Computed values

InAlB₂N₄ (Pm) by SevenNet-0 (machine-learned potential) => cell volume (8 atoms) 73.73 Å³
magnesium hafnium zirconium oxide (Mg₄HfZrO₈) (C2/m) by r2SCAN+rVV10 => cell volume 327.0 Å³, number of formula units Z 2
K₃TaSe₃S (Cm) by r2SCAN+D3(BJ) => cell volume (Z = 2) 507.0 Å³, volume per atom 31.69 Å³
strontium gold antimonide (SrAuSb) (Amm2) by AM05 => cell volume 167.9 Å³, number of atoms in the cell 6
LiMn2(PO4)2·2H2O (P1) by r2SCAN+U => cell volume 189.0 Å³, number of formula units Z 1
barium iron iridium germanide (Ba₂FeIr₄Ge₃) (P4̄m2) by PET-OMat-S (machine-learned potential) => cell volume (Z = 1) 200.8 Å³
yttrium cadmium silicide (YCd₃Si₂) (P6/mmm) by PBEsol => cell volume 125.2 Å³, number of formula units Z 1
CaCdAsI (Pmm2) by WC => cell volume 148.7 Å³, number of formula units Z 1
AsTeI (R3m) by HSE06+D3 => cell volume (hexagonal axes, 9 atoms) 268.8 Å³, volume per atom 29.87 Å³
MoNi intermetallic (P2₁/m) by PET-OMat-S (machine-learned potential) => cell volume (Z = 2) 52.45 Å³
HfCuSiAs (P4/nmm) by r²SCAN => cell volume 126.7 Å³, number of formula units Z 2, volume per atom 15.84 Å³
rubidium lutetium bromide (Rb₃LuBr₆) (P2₁/c) by r2SCAN+rVV10 => cell volume 743.6 Å³, number of formula units Z 2
Na₂CdGeS₄ (I4̄) by PBEsol => cell volume 392.2 Å³, number of formula units Z 2
Ca2Al2Se5 (P-3m1) by HSE06+D3 => cell volume (9 atoms) 234.0 Å³, volume per atom 26.00 Å³
LuThPd₂ intermetallic (Amm2) by PBE => cell volume (8 atoms) 184.7 Å³
HfRu3C (Pm-3m) by OFR2 => cell volume (Z = 1) 66.38 Å³
Ga₆Al₄P₈SbAs (Pm) by PET-OMat-S (machine-learned potential) => cell volume (20 atoms) 438.7 Å³
VNbC (R3m) by HSE06 => cell volume (hexagonal axes) 111.6 Å³, number of atoms in the cell 9, volume per atom 12.40 Å³
VWAl intermetallic (P3m1) by r²SCAN => cell volume (3 atoms) 44.06 Å³, volume per atom 14.69 Å³
CsTlO2 (R-3m) by HSE06 => cell volume (hexagonal axes, Z = 3) 217.7 Å³
Mg2SSe (P-4m2) by PET-MAD-S 1.6 (machine-learned potential) => cell volume 97.96 Å³, number of atoms in the cell 4, volume per atom 24.49 Å³
magnesium oxide (MgO) (Fm3̄m) by r2SCAN+D4 => cell volume (Z = 4) 73.76 Å³, volume per atom 9.220 Å³
strontium calcium magnesium sulfide (SrCaMgS₃) (C2/c) by CAM-B3LYP => cell volume (Z = 4) 551.8 Å³
calcium yttrium germanide (Ca₅Y₄Ge₁₀) (Amm2) by r²SCAN => cell volume (76 atoms) 1776 Å³
barium niobium oxide (BaNb₄O₁₁) (P6₃22) by r²SCAN => cell volume 433.0 Å³, number of atoms in the cell 32
Zr₂AsP₃S₁₂ (Pm) by r²SCAN => cell volume 455.5 Å³, number of atoms in the cell 18, volume per atom 25.31 Å³
thallium magnesium fluoride (TlMgF₃) (P6₃/mmc) by r²SCAN => cell volume (30 atoms) 421.8 Å³, volume per atom 14.06 Å³
V2NP (P63/mmc) by HISS+SOC => cell volume 85.05 Å³, number of formula units Z 2
Ga2Al4SbAs5 (P3m1) by PBE => cell volume (12 atoms) 301.8 Å³, volume per atom 25.15 Å³
BiNbSb₂Te₆ (P3) by r2SCAN+rVV10 => cell volume 2556 Å³, number of formula units Z 8
ReNi₄Pd₂Zn intermetallic (P4̄m2) by PBEsol => cell volume (Z = 1) 97.73 Å³
yttrium manganese oxide (YMnO₃) (P2₁/m) by r²SCAN => cell volume 111.4 Å³, number of formula units Z 2